Calculated properties

Within r2SCAN+rVV10, BiAuTe2 (R-3m) is found to have a principal EFG component Vzz at the Bi site of 2.00 ×10²¹ V/m², an asymmetry parameter of the electric field gradient at Bi of 0.00, a modulus of the bismuth nuclear quadrupole coupling e²Qq/h of 20.4 MHz, a highest ν_NQR(Bi) of 3.40 MHz, a principal EFG component Vzz at the Te site of 10.9 ×10²¹ V/m² and an asymmetry parameter of the electric field gradient at Te of 0.00.

Within DFT (r2SCAN), Au6GaSn2 (C2/m, No. 12) is found to have a principal EFG component Vzz at the Ga site of 12.5 ×10²¹ V/m², an asymmetry parameter of the electric field gradient at Ga of 0.07, a modulus of the gallium nuclear quadrupole coupling e²Qq/h of 51.6 MHz, a highest ν_NQR(Ga) of 25.8 MHz, a principal EFG component Vzz at the Sn site of -7.55 ×10²¹ V/m² and an asymmetry parameter of the electric field gradient at Sn of 0.33.

Within r2SCAN+U, CsUI6 (R-3, No. 148) is found to have a principal EFG component Vzz at the Cs site of -2.41 ×10²¹ V/m², an asymmetry parameter of the electric field gradient at Cs of 0.01, a modulus of the cesium nuclear quadrupole coupling e²Qq/h of 0.200 MHz, a highest ν_NQR(Cs) of 0.043 MHz, a principal EFG component Vzz at the I site of 19.7 ×10²¹ V/m² and an asymmetry parameter of the electric field gradient at I of 0.24.

Sr2Pb2CuFeO6 (Pnc2, No. 30) was studied in r2SCAN+U, where its principal EFG component Vzz at the Sr site equals -1.64 ×10²¹ V/m², its asymmetry parameter of the electric field gradient at Sr equals 0.36, its modulus of the strontium nuclear quadrupole coupling e²Qq/h equals 12.1 MHz, its highest ν_NQR(Sr) equals 2.00 MHz, its principal EFG component Vzz at the Pb site equals -43.3 ×10²¹ V/m² and its asymmetry parameter of the electric field gradient at Pb equals 0.59.

KLu5S8 (C2/m) was studied in r2SCAN+rVV10, where its principal EFG component Vzz at the K site equals -1.55 ×10²¹ V/m², its asymmetry parameter of the electric field gradient at K equals 0.49, its modulus of the potassium nuclear quadrupole coupling e²Qq/h equals 2.27 MHz and its highest ν_NQR(K) equals 1.18 MHz.

Cd(NH3)2B6O10N2H6 (Fdd2, No. 43) was studied in r2SCAN+rVV10, where its principal EFG component Vzz at the Cd site equals -10.9 ×10²¹ V/m² and its asymmetry parameter of the electric field gradient at Cd equals 0.68.

Within DFT (r2SCAN), Ca3UZr2N6 (C2/m, No. 12) is found to have a principal EFG component Vzz at the Zr site of 3.51 ×10²¹ V/m², an asymmetry parameter of the electric field gradient at Zr of 0.06, a modulus of the zirconium nuclear quadrupole coupling e²Qq/h of 14.9 MHz and a highest ν_NQR(Zr) of 4.48 MHz.

Within r2SCAN+rVV10, niobium tetraiodide (Cmc21, No. 36) is found to have a principal EFG component Vzz at the Nb site of 2.08 ×10²¹ V/m², an asymmetry parameter of the electric field gradient at Nb of 0.53, a modulus of the niobium nuclear quadrupole coupling e²Qq/h of 16.1 MHz and a highest ν_NQR(Nb) of 2.62 MHz.